DFT results

hexagonal TiCoSn [P6$_3$/mmc, no. 194]
functional: DFT-r2SCAN
unit-cell volume (Z = 2): 92.21 Å³

trigonal Zn$_4$TaNbO$_9$ [P3c1, no. 158]
functional: DFT-PBEsol
unit-cell volume (Z = 2): 327.2 Å³

hexagonal stannic oxide [P6$_2$22, no. 180]
functional: WC
unit cell volume (Z = 3): 203.5 Å³

MnInAl2 [I4/mmm]
functional: DFT-r2SCAN
remark: doubtful
unit-cell volume (8 atoms): 136.5 Å³